First-principles data

formula, symmetry, functional, result
Au4Sn3Bi, Cmmm, DFT (r2SCAN), plasma frequency 8.50 eV; rms Fermi velocity 12.1 ×10⁵ m/s; resistivity times mean free path 8.69 ×10⁻¹⁶ Ω m²; lowest plasma frequency 8.38 eV; highest plasma frequency 8.60 eV; resistivity times mean free path along best axis 8.34 ×10⁻¹⁶ Ω m²
K2CoBr2Cl4, #12, r2SCAN+U+rVV10, plasma frequency 1.27 eV; rms Fermi velocity 2.29 ×10⁵ m/s; resistivity times mean free path 77.2 ×10⁻¹⁶ Ω m²; lowest plasma frequency 1.07 eV; highest plasma frequency 1.59 eV; resistivity times mean free path along best axis 52.2 ×10⁻¹⁶ Ω m²
YNiZn, #62, DFT (r2SCAN), plasma frequency 3.84 eV; rms Fermi velocity 4.30 ×10⁵ m/s; resistivity times mean free path 15.4 ×10⁻¹⁶ Ω m²; lowest plasma frequency 2.48 eV; highest plasma frequency 4.77 eV; resistivity times mean free path along best axis 9.78 ×10⁻¹⁶ Ω m²
LaPdCuGa, R3m, DFT (r2SCAN), plasma frequency 4.93 eV; rms Fermi velocity 5.56 ×10⁵ m/s; resistivity times mean free path 13.1 ×10⁻¹⁶ Ω m²; lowest plasma frequency 2.78 eV; highest plasma frequency 5.71 eV; resistivity times mean free path along best axis 9.93 ×10⁻¹⁶ Ω m²
Rh2GaB2, #139, DFT (r2SCAN), plasma frequency 4.34 eV; rms Fermi velocity 4.94 ×10⁵ m/s; resistivity times mean free path 13.6 ×10⁻¹⁶ Ω m²; lowest plasma frequency 2.71 eV; highest plasma frequency 4.96 eV; resistivity times mean free path along best axis 10.3 ×10⁻¹⁶ Ω m²
Nb4MoSe10, R3m, r2SCAN+rVV10, plasma frequency 1.29 eV; rms Fermi velocity 2.05 ×10⁵ m/s; resistivity times mean free path 71.4 ×10⁻¹⁶ Ω m²; lowest plasma frequency 0.53 eV; highest plasma frequency 1.53 eV; resistivity times mean free path along best axis 50.0 ×10⁻¹⁶ Ω m²
Pt2AlSi, #99, DFT (r2SCAN), plasma frequency 5.50 eV; rms Fermi velocity 7.21 ×10⁵ m/s; resistivity times mean free path 13.5 ×10⁻¹⁶ Ω m²; lowest plasma frequency 5.17 eV; highest plasma frequency 5.65 eV; resistivity times mean free path along best axis 12.8 ×10⁻¹⁶ Ω m²
LuScIn, P63/mmc, DFT (r2SCAN), plasma frequency 3.03 eV; rms Fermi velocity 3.06 ×10⁵ m/s; resistivity times mean free path 18.4 ×10⁻¹⁶ Ω m²; lowest plasma frequency 2.76 eV; highest plasma frequency 3.50 eV; resistivity times mean free path along best axis 13.9 ×10⁻¹⁶ Ω m²
Sc8As3Te4S, #166, DFT (r2SCAN), plasma frequency 3.02 eV; rms Fermi velocity 4.16 ×10⁵ m/s; resistivity times mean free path 24.1 ×10⁻¹⁶ Ω m²; lowest plasma frequency 2.06 eV; highest plasma frequency 3.41 eV; resistivity times mean free path along best axis 19.4 ×10⁻¹⁶ Ω m²
ordered Zr0.75Ti0.25Fe2, #160, DFT (r2SCAN), plasma frequency 3.30 eV; rms Fermi velocity 3.11 ×10⁵ m/s; resistivity times mean free path 15.4 ×10⁻¹⁶ Ω m²; lowest plasma frequency 3.20 eV; highest plasma frequency 3.34 eV; resistivity times mean free path along best axis 15.0 ×10⁻¹⁶ Ω m²
Co2O(PO4), I41/amd, r2SCAN+U, plasma frequency 0.93 eV; rms Fermi velocity 1.95 ×10⁵ m/s; resistivity times mean free path 117 ×10⁻¹⁶ Ω m²; lowest plasma frequency 0.85 eV; highest plasma frequency 1.08 eV; resistivity times mean free path along best axis 99.1 ×10⁻¹⁶ Ω m²
CaAuGaAl, #38, DFT (r2SCAN), plasma frequency 4.35 eV; rms Fermi velocity 7.48 ×10⁵ m/s; resistivity times mean free path 20.6 ×10⁻¹⁶ Ω m²; lowest plasma frequency 3.38 eV; highest plasma frequency 5.37 eV; resistivity times mean free path along best axis 13.9 ×10⁻¹⁶ Ω m²
SrNi2Al9, #191, DFT (r2SCAN), plasma frequency 4.21 eV; rms Fermi velocity 6.42 ×10⁵ m/s; resistivity times mean free path 19.1 ×10⁻¹⁶ Ω m²; lowest plasma frequency 3.91 eV; highest plasma frequency 4.76 eV; resistivity times mean free path along best axis 15.9 ×10⁻¹⁶ Ω m²
Ag3AuTe2, #72, r2SCAN+rVV10, plasma frequency 0.85 eV; rms Fermi velocity 2.75 ×10⁵ m/s; resistivity times mean free path 249 ×10⁻¹⁶ Ω m²; lowest plasma frequency 0.74 eV; highest plasma frequency 0.93 eV; resistivity times mean free path along best axis 213 ×10⁻¹⁶ Ω m²
HfCr2, Fd-3m, DFT (r2SCAN), plasma frequency 1.79 eV; rms Fermi velocity 2.19 ×10⁵ m/s; resistivity times mean free path 35.8 ×10⁻¹⁶ Ω m²
Mg4ZrNb3N8, #166, DFT (r2SCAN), plasma frequency 4.36 eV; rms Fermi velocity 5.49 ×10⁵ m/s; resistivity times mean free path 14.8 ×10⁻¹⁶ Ω m²; lowest plasma frequency 2.61 eV; highest plasma frequency 5.01 eV; resistivity times mean free path along best axis 11.3 ×10⁻¹⁶ Ω m²